Calculated properties

Calculations on LiZrSn in P4/nmm with r2SCAN meta-GGA yield a unit cell volume (Z = 2) of 124.5 Å³ and a volume per atom of 20.75 Å³.
Calculations on Ho5Tl3 in P6_3/mcm with DFT (PBEsol) yield a unit-cell volume (Z = 2) of 439.2 Å³.
With r²SCAN+rVV10, we obtain for RbAuSnPo3 in P4cc a unit cell volume of 1798 Å³, a number of atoms in the cell of 48 and a volume per atom of 37.46 Å³.
With r2SCAN meta-GGA, we obtain for LaAgIn3 in C2/m a unit-cell volume of 513.4 Å³ and a number of atoms in the cell of 20.
With r²SCAN+U, we obtain for Li3FeO4 in C2 a unit cell volume (64 atoms) of 543.4 Å³.
Calculations on SiC in P6_3 with r2SCAN meta-GGA yield a unit cell volume (Z = 14) of 299.3 Å³ and a volume per atom of 10.69 Å³.
With r2SCAN meta-GGA, we obtain for ScAuSnS2Se in Cmcm a volume of the conventional unit cell (Z = 4) of 560.0 Å³.
Calculations on Hg2AsCl in R3m with MACE-MPA-0 (machine-learned potential) yield a conventional cell volume (hexagonal axes, 12 atoms) of 379.5 Å³.
Calculations on Ti5MoFe6 in Immm with DFT (PBEsol) yield a unit-cell volume (24 atoms) of 299.0 Å³ and a volume per atom of 12.46 Å³.
With r²SCAN+D3(BJ), we obtain for MgAg3 in I4/mmm a unit cell volume (8 atoms) of 136.0 Å³ and a volume per atom of 17.00 Å³.
Calculations on U3O8 in P-31m with r2SCAN meta-GGA yield a cell volume (Z = 1) of 149.2 Å³.
With r²SCAN+rVV10, we obtain for Ag2ZnSiTe4 in I-4 a unit-cell volume (Z = 2) of 469.4 Å³.
Calculations on Fr2RbScF6 in Fm-3m with r2SCAN meta-GGA yield a unit cell volume of 842.0 Å³ and a number of formula units Z of 4.
Calculations on MnZrO3 in R-3 with r²SCAN+U yield a unit cell volume (hexagonal axes) of 369.9 Å³, a number of atoms in the cell of 30 and a volume per atom of 12.33 Å³.
With r2SCAN meta-GGA, we obtain for BaS2O7 in C2 a unit cell volume of 315.0 Å³ and a number of atoms in the cell of 20.
Calculations on GdCu2Si2 in I4/mmm with r2SCAN meta-GGA yield a unit cell volume (10 atoms) of 157.7 Å³.
With rev-vdW-DF2, we obtain for Ge2S3Se in P3m1 a unit cell volume of 123.7 Å³ and a number of formula units Z of 1.
Calculations on MnSe2 in Fd-3m with DFT (PBE) yield a unit cell volume (48 atoms) of 1038 Å³.
With r2SCAN meta-GGA, we obtain for Li2Cu2HgZnSn2S8 in P-4 a unit cell volume of 341.1 Å³ and a number of formula units Z of 1.
Calculations on NaAgTe in P4/nmm with TPSSh yield a unit cell volume (Z = 2) of 153.6 Å³ and a volume per atom of 25.60 Å³.
Calculations on AgBiO2 in R-3m with MACE-MPA-0 (machine-learned potential) yield a unit-cell volume (hexagonal axes) of 227.0 Å³ and a number of formula units Z of 3.
Calculations on TaAl5 in Cm with r2SCAN meta-GGA yield a unit-cell volume (12 atoms) of 193.3 Å³.
Calculations on Pd4S in P-42_1c with TM yield a unit cell volume (10 atoms) of 145.5 Å³.
With AM05, we obtain for K2Mg(CO3)2 in R-3m a unit-cell volume (hexagonal axes, Z = 3) of 407.6 Å³.